Formula; Symmetry; Case; Functional; Remark; Result; expt.
Mg2ZnO3; Cc; temperature: 300 K; r2SCAN meta-GGA; -; "median mean free path Λ of thermal energy carriers 110 nm; v_median of heat-carrying phonons 4.1 km s⁻¹; median τph (heat carriers) 25 ps"; -
Co4Pd; R-3m; ISPIN = 1; DFT-LDA; doubtful: it includes the strain energy of another functional's geometry; energy relative to the ferromagnetically initialized state 199.1 meV per Co atom; -
AsSe2; C2; Sb_Se, direct coordinates 0.03 0.28 0.93, Wyckoff symbol 4c; HSE06 hybrid DFT; -; "ε(+1/0) − Ev 0.57 eV; Ec − ε(+1/0) 1.20 eV; ε(0/-1) − Ev 0.79 eV; Ec − ε(0/-1) 0.98 eV"; -
HfZrPd2Au2In2; P-4m2; -; r2SCAN meta-GGA; -; "Bader partial charge averaged over Hf sites 1.78 e; Bader partial charge averaged over Zr sites 1.70 e; Bader partial charge averaged over Pd sites -0.96 e; Bader partial charge averaged over Au sites -1.21 e; Bader partial charge averaged over In sites 0.43 e"; -
C4O6; P21/c; -; G0W0+BSE; -; "EB of the lowest-lying direct exciton 1.810 eV; energy of the first bright exciton 4.890 eV; n at 589 nm including e–h interaction 1.643"; -
Ta2MnRh9; P4/mmm; -; r2SCAN meta-GGA; -; "plasma frequency 4.96 eV; rms band velocity at the Fermi level 4.33 ×10⁵ m/s; λ × ρ0 9.57 ×10⁻¹⁶ Ω m²; ωp,min 4.31 eV; ħω_p (max) 5.26 eV; ρλ product along the best axis 8.48 ×10⁻¹⁶ Ω m²"; -
AgSbTeO6; P-31c; temperature: 600 K; r2SCAN meta-GGA; -; "cubic anharmonic force as a percentage of the harmonic force at classical thermal displacements 18; four-phonon percentage of the total scattering rate of heat-carrying phonons 23; percentage of lattice thermal conductivity from wave-like tunnelling 16"; -
rutile GeO2; P42/mnm; +2% uniaxial deformation along [001], cell otherwise fixed; HSE06 hybrid DFT; -; calculated bandgap energy 3.30 eV; unstrained GeO2 (rutile, P42/mnm): band gap 4.6 eV